{"formula": "Br3 Cl3 Nb1 Rb1", "sg": "R3m", "xc": "r2SCAN+rVV10", "electron effective mass [mₑ]": 1.80}
{"formula": "Cl8 K3 Na3 Pb1", "sg": "R3̄m", "xc": "r2SCAN+rVV10", "electron effective mass [mₑ]": 0.96}
{"formula": "Ge1 Ir1 Ta1", "sg": "F4̄3m", "xc": "WC", "electron effective mass [mₑ]": 0.27}
{"formula": "silver tetrachloroaluminate (AgAlCl₄)", "sg": "I4̄", "xc": "DFT (PBEsol)", "electron effective mass [mₑ]": 0.46}
{"formula": "KTlHgSe2", "sg": "Pccm", "xc": "r2SCAN+rVV10", "electron effective mass [mₑ]": 0.78}
{"formula": "Cs3O(NO2)", "sg": "I4cm", "xc": "r2SCAN meta-GGA", "electron effective mass [mₑ]": 20.00}
{"formula": "Ag1 Cl8 Fe2 Rb1", "sg": "C2/m", "xc": "r2SCAN+U+rVV10", "electron effective mass [mₑ]": 37.00}
{"formula": "C₁₈H₁₂N₄", "sg": "P1̄", "case": "1.5 GPa", "xc": "MVS", "electron effective mass [mₑ]": 1.04}